DFT results

Compound, Symmetry, Case, Theory, Thermoelectric power at 900 K and a carrier density of 1e+18 cm⁻³ [μV/K], Thermoelectric power at 900 K and a carrier density of 1e+19 cm⁻³ [μV/K], Thermoelectric power at 900 K and a carrier density of 1e+20 cm⁻³ [μV/K]
ordered MgTe0.25Se0.5S0.25, "P-4m2, no. 115", negative charge carriers (e⁻), r²SCAN + SOC, -464, -271, -123